Simulation summary

With r2SCAN, we obtain for SnGaZr4N2 (#187) an E_hull of 90 meV/atom, an atomisation energy per atom of 6.04 eV per atom, a DOS at the Fermi level of 0.41 per eV per atom, a γ_bare of 7.84 mJ/(mol K²), a mass density of 7.23 g/cm³ and an E_form (SOC) of -1.239 eV per atom.

With r2SCAN, we obtain for Li3Rh2Zn (Fddd) an E_hull of 27 meV/atom, an atomisation energy per atom of 3.09 eV per atom, a DOS at the Fermi level of 0.38 per eV per atom, a γ_bare of 5.40 mJ/(mol K²) and a mass density of 6.06 g/cm³.

With r2SCAN+rVV10, we obtain for La3Sb2Se (#71) an E_hull of 0.0 meV/atom, an atomisation energy per atom of 5.28 eV per atom, a DOS at the Fermi level of 0.34 per eV per atom, a γ_bare of 4.86 mJ/(mol K²), a mass density of 6.28 g/cm³ and an E_form (SOC) of -1.785 eV per atom.

With r2SCAN, we obtain for LaRhTe (P63/mmc) an E_hull of 22 meV/atom, an atomisation energy per atom of 5.16 eV per atom, a DOS at the Fermi level of 0.27 per eV per atom, a γ_bare of 1.89 mJ/(mol K²), a mass density of 8.31 g/cm³ and an E_form (SOC) of -1.266 eV per atom.

With r2SCAN, we obtain for Au4Cu2Pd5 (#12) an E_hull of 33 meV/atom, an atomisation energy per atom of 3.91 eV per atom, a DOS at the Fermi level of 0.48 per eV per atom, a γ_bare of 12.3 mJ/(mol K²), a mass density of 14.27 g/cm³ and an E_form (SOC) of -0.099 eV per atom.

With r2SCAN, we obtain for CsCl-type MgLi an E_hull of 0.0 meV/atom, an atomisation energy per atom of 1.70 eV per atom, a DOS at the Fermi level of 0.39 per eV per atom, a γ_bare of 1.86 mJ/(mol K²) and a mass density of 1.28 g/cm³.

With r2SCAN, we obtain for PtCo2V (#123) an E_hull of 79 meV/atom, an atomisation energy per atom of 5.21 eV per atom, a DOS at the Fermi level of 0.63 per eV per atom, a γ_bare of 5.96 mJ/(mol K²), a mass density of 12.17 g/cm³ and an E_form (SOC) of -0.258 eV per atom.

Calculations on Nb3N2 (#167) with r2SCAN yield an E_hull of 34 meV/atom, an atomisation energy per atom of 6.91 eV per atom, a DOS at the Fermi level of 0.51 per eV per atom, a γ_bare of 5.95 mJ/(mol K²) and a mass density of 8.20 g/cm³.